Calculated properties

Q: What does DFT (r2SCAN) give for Hf$_{8}$In (No. 139)?
A: The interband ε2 (0.5 eV) is 71, the interband ε2 (0.75 eV) is 64, the interband ε2 (1 eV) is 44, the interband ε2 (1.25 eV) is 38, the interband ε2 (1.5 eV) is 30 and the interband ε2 (2 eV) is 19.

Q: What does DFT (r2SCAN) give for La8Ag2Au (C2/m)?
A: The interband ε2 (0.5 eV) is 90, the interband ε2 (0.75 eV) is 66, the interband ε2 (1 eV) is 49, the interband ε2 (1.25 eV) is 39, the interband ε2 (1.5 eV) is 32 and the interband ε2 (2 eV) is 20.

Q: What does DFT (r2SCAN) give for LaPtCuAl2 (P4/nmm)?
A: The interband ε2 (0.5 eV) is 75, the interband ε2 (0.75 eV) is 43, the interband ε2 (1 eV) is 35, the interband ε2 (1.25 eV) is 29, the interband ε2 (1.5 eV) is 22 and the interband ε2 (2 eV) is 11.

Task: estimate the DFT (r2SCAN) result for LaIrAsO (P4/nmm).
Answer: interband ε2 (3 eV) 7.3 and interband ε2 (5 eV) 6.3

Q: What does DFT (r2SCAN) give for Mn$_{2}$Co$_{2}$NiPtAl$_{2}$ (No. 115)?
A: The interband ε2 (3 eV) is 15 and the interband ε2 (5 eV) is 7.3.

Task: estimate the DFT (r2SCAN) result for Cu5Si (Cm).
Answer: interband ε2 (0.5 eV) 81, interband ε2 (0.75 eV) 61, interband ε2 (1 eV) 41, interband ε2 (1.25 eV) 30, interband ε2 (1.5 eV) 23 and interband ε2 (2 eV) 16

Task: estimate the DFT (r2SCAN) result for BaCu$_{4}$SbP$_{2}$ (No. 123).
Answer: interband ε2 (3 eV) 7.5 and interband ε2 (5 eV) 7.0

Task: estimate the DFT (r2SCAN) result for Sr$_{2}$Ir$_{2}$CuSi$_{3}$ (No. 38).
Answer: interband ε2 (0.5 eV) 30, interband ε2 (0.75 eV) 20, interband ε2 (1 eV) 20, interband ε2 (1.25 eV) 21, interband ε2 (1.5 eV) 26 and interband ε2 (2 eV) 15

Q: What does DFT (r2SCAN) give for Hf$_{2}$Zr$_{7}$ (No. 189)?
A: The interband ε2 (0.5 eV) is 64, the interband ε2 (0.75 eV) is 57, the interband ε2 (1 eV) is 43, the interband ε2 (1.25 eV) is 41, the interband ε2 (1.5 eV) is 34 and the interband ε2 (2 eV) is 28.

Q: What does DFT (r2SCAN) give for Li$_{2}$AuBi (No. 216)?
A: The interband ε2 (3 eV) is 16 and the interband ε2 (5 eV) is 6.0.

Q: What does DFT (r2SCAN) give for Mg$_{4}$PdPt$_{3}$ (No. 166)?
A: The interband ε2 (0.5 eV) is 120, the interband ε2 (0.75 eV) is 31, the interband ε2 (1 eV) is 18, the interband ε2 (1.25 eV) is 16, the interband ε2 (1.5 eV) is 15 and the interband ε2 (2 eV) is 13.

Q: What does DFT (r2SCAN) give for Y$_{2}$NiIrIn$_{4}$ (No. 38)?
A: The interband ε2 (0.5 eV) is 52, the interband ε2 (0.75 eV) is 33, the interband ε2 (1 eV) is 31, the interband ε2 (1.25 eV) is 22, the interband ε2 (1.5 eV) is 21 and the interband ε2 (2 eV) is 18.